Calculated properties

* orthorhombic B₂LuMn (Pnma): DFT-r2SCAN cell volume V (Z = 4) 185.4 Å³
* monoclinic HfN₄Zr₃ (C2/m): DFT-r2SCAN cell volume 190.8 Å³, number of formula units Z 2, volume per atom 11.93 Å³
* Li2SrRuSi (P4/nmm): DFT-r2SCAN volume of the unit cell (10 atoms) 226.4 Å³
* monoclinic sodium zinc pyrophosphate (Na₂ZnP₂O₇) (P2₁/c): DFT-r2SCAN conventional cell volume (48 atoms) 627.4 Å³
* trigonal LuO₆SbZr (P312): DFT-PBEsol volume of the conventional unit cell 116.3 Å³, number of formula units Z 1
* La3Th4Ga3 (P63mc): DFT-r2SCAN volume of the unit cell 606.8 Å³, number of atoms in the cell 20
* orthorhombic Mo₂N₅Y (Cmcm): DFT-r2SCAN conventional cell volume (64 atoms) 690.6 Å³
* orthorhombic Ba₄GeIn₂Mg₂Si₃ (Fmm2): PET-MAD-S 1.6 (machine-learned potential) unit cell volume (48 atoms) 1476 Å³